First-principles data

Calculations on Cs2Li3At5 in C2/m with PET-MAD-S 1.6 (machine-learned potential) (remark: doubtful: it relaxed to a cell whose proportions differ from the given one's by over 8%) yield a unit cell volume (20 atoms) of 888.6 Å³ and a volume per atom of 44.43 Å³. Calculations on In4WO5 in P21/c, no. 14 with r2SCAN+rVV10 yield a unit cell volume (Z = 8) of 1278 Å³. Calculations on BaRh2Ge2 in I4/mmm, no. 139 with r2SCAN yield a conventional cell volume of 213.8 Å³ and a number of atoms in the cell of 10. With r2SCAN, we obtain for HfMoN2 in P-6m2, no. 187 a unit cell volume of 50.24 Å³ and a number of formula units Z of 1. Calculations on PaZrN2 in Pnma, no. 62 with r2SCAN yield a volume of the unit cell (Z = 4) of 221.3 Å³. Calculations on BaPd in P63/mmc, no. 194 with r2SCAN yield a volume of the conventional unit cell (Z = 2) of 124.5 Å³. Calculations on ZnBe2Te3 in Cc, no. 9 with r2SCAN yield a cell volume (Z = 4) of 588.5 Å³ and a volume per atom of 24.52 Å³. Calculations on SnGe4Si in P21, no. 4 with r2SCAN yield a unit cell volume of 288.3 Å³, a number of formula units Z of 2 and a volume per atom of 24.02 Å³. With PBEsol, we obtain for Rb(H2SeO3)(HSeO3) in P212121, no. 19 a unit cell volume (Z = 4) of 656.6 Å³ and a volume per atom of 13.68 Å³. With r2SCAN, we obtain for Y2Ir4SnGe3 in P-4m2, no. 115 a unit cell volume of 184.4 Å³ and a number of formula units Z of 1. Calculations on ZnGe2P2 in C2, no. 5 with r2SCAN+rVV10 yield a conventional cell volume of 1217 Å³, a number of atoms in the cell of 60 and a volume per atom of 20.29 Å³. With r2SCAN, we obtain for Y14Ge4O29F5 in P1, no. 1 a unit cell volume of 725.4 Å³, a number of atoms in the cell of 52 and a volume per atom of 13.95 Å³.